Simulation summary

At the r²SCAN level, orthorhombic Cd1 P2 (space group Pna2_1) shows a conventional cell volume (Z = 4) of 280.1 Å³ and a volume per atom of 23.35 Å³. According to HSE, LiCuVO4 (space group Imma) has a cell volume V (28 atoms) of 287.8 Å³. At the PET-MAD-S 1.6 (machine-learned potential) level, Li3Sb (space group Fm-3m) shows a unit cell volume (16 atoms) of 279.3 Å³. According to r²SCAN, orthorhombic Ca2 Hf1 O4 (space group Pbam) has a unit cell volume of 183.0 Å³ and a number of atoms in the cell of 14.